First-principles data

Sc3Se2Te2 (C2/m); optB88-vdW (remark: doubtful: it includes the strain energy of another functional's geometry); ΔH_f -1.53 eV/atom
Ir5 Sc6 Zn1 (Immm); r²SCAN; ΔH_f -1.01 eV/atom
Ag1 Cr1 Te2 (R3m); r2SCAN+rVV10; Te 5p electron count per atom (filled states) 4.6; VBM-referenced center of mass of the occupied Te 5p partial DOS -3.27 eV
Nb5 Pd1 Ta1 Ti1 (Immm); WC; D(E) averaged from about 0.2 eV below to about 0.2 eV above E_F 1.312 states/eV per atom
Bi1 F1 Se2 Sr1 (P4/nmm); r2SCAN+rVV10; F 2p electron count per atom (filled states) 5.8; VBM-referenced center of mass of the occupied F 2p partial DOS -4.64 eV
As2 Pd8 Sn1 (C2/m); r²SCAN; volume per atom 15.8 Å3/atom
S3 Se2 Sr6 Te1 (C2/m); r2SCAN+rVV10; S 3p electron count per atom (filled states) 5.5; VBM-referenced center of mass of the occupied S 3p partial DOS -1.77 eV
F6 Mg1 Sn1 (R3̄); HSE; calculated electronic band gap 7.80 eV
Ba1 Cl6 Cr1 Na1 (P312); HSE; calculated electronic band gap 4.19 eV
La1 Pd1 Sb2 (P4/nmm); r2SCAN+rVV10; volume per atom 25.6 Å3/atom
Bi1 N1 Sr3 (Pm3̄m), hole carriers; r2SCAN + spin-orbit coupling (remark: The undoped crystal's own electrons and holes change the coefficient by 10 μV/K or more up to 10¹⁸ per cm³ at 600 K and up to 10¹⁹ at 900 K, and the second set's often at heavier doping and lower temperature too. Those values hang on the gap, and on giving electrons and holes the same relaxation time. r2SCAN usually makes a gap too narrow. HSE06 gives these bands a gap of 0.58 eV); maximum power factor per unit relaxation time (PF/τ) at room temperature 3.2 ×10¹⁰ W/(m K² s); maximum power factor per unit relaxation time (PF/τ) at 600 K 12 ×10¹⁰ W/(m K² s); maximum power factor per unit relaxation time (PF/τ) at 900 K 25 ×10¹⁰ W/(m K² s)
SrSnTe3 (Pnma); r2SCAN+rVV10; electronic DOS at the Fermi energy 0.28 per eV per atom
MnSc6O12 (R-3); r2SCAN+U; Mn 3d electron count per atom (filled states) 4.8; VBM-referenced center of mass of the occupied Mn 3d partial DOS -3.37 eV; Sc 3d electron count per atom (filled states) 1.2; VBM-referenced center of mass of the occupied Sc 3d partial DOS -2.52 eV; O 2p electron count per atom (filled states) 4.9; VBM-referenced center of mass of the occupied O 2p partial DOS -2.10 eV
ZnCrN2 (Pna21); r²SCAN; electronic DOS at the Fermi energy 0.081 per eV per atom
Ga1 Mg2 Rh4 Si1 (P4/mmm); r²SCAN; Rh 4d electron count per atom (filled states) 8.6; band center ε_4d − E_F of occupied Rh states -2.77 eV; Ga 4s electron count per atom (filled states) 1.2; band center ε_4s − E_F of occupied Ga states -7.53 eV; Ga 4p electron count per atom (filled states) 2.4; band center ε_4p − E_F of occupied Ga states -3.86 eV
Na1 Np2 S6 Tl3 (C2/m); r2SCAN+rVV10 shifted to the HSE06 gap; index of refraction at 39° to the b-axis for a wavelength of 589 nm 2.89; n (λ = 589 nm, E at 41° to c) 2.90; principal refractive index at 589 nm (7° from a) 3.17
SmHgW2O8 (P-1); r²SCAN (remark: 4f levels left out); calculated electronic band gap 3.17 eV
C₁₄H₁₄O₃ (P2₁); r2SCAN+rVV10; hole effective mass along the b axis 7.5 m₀; effective mass of holes in the a direction 13 m₀
Fe3 Lu2 O7 (P6₃/mmc); r²SCAN; calculated density 7.22 g/cm³; ΔE vs. competing phases 40 meV/atom; E_coh 6.07 eV/atom
D03 FeCo₃; r²SCAN; hyperbolic bandwidth 0.00 eV; C*_ab 5; L* 79; a* -3; b* 5; minimum plasma frequency over polarization directions 8.13 eV
C₁₆H₁₄N₂OS (P2₁); r2SCAN+rVV10; absolute value of eQV_zz/h at the sulfur nucleus 36.8 MHz; highest pure quadrupole resonance frequency of sulfur 20.2 MHz
Hg1 In1 S1 (C2/m); r2SCAN+rVV10 shifted to the HSE06 gap; RI (long-wavelength limit) 3.06; high-frequency dielectric constant 9.39; index of refraction n for 589 nm light 3.92; Δn(λ → ∞) 0.508; double refraction for 589 nm light 1.279; energy at which direct absorption first reaches 1 per micrometre 1.80 eV
Ba2 Ge1 O1 Sr1 (P4/mmm); r2SCAN+rVV10; average QTAIM atomic volume of Ba 28.1 Å3; average QTAIM atomic volume of Sr 21.4 Å3; average QTAIM atomic volume of Ge 51.3 Å3; average QTAIM atomic volume of O 15.5 Å3
jimboite (Mn₃B₂O₆), selenium replacing oxygen (Se_O) (site 1 of 2), 1 in 24; GGA-PBEsol (remark: not the ground state); substitutional energy 4.84 eV